DFT results

BaMg2Sn2(100) slab (No. 129), thickness t = 9.7 Å by PET-OMAD-S (machine-learned potential) -> surface energy 0.7 J/m²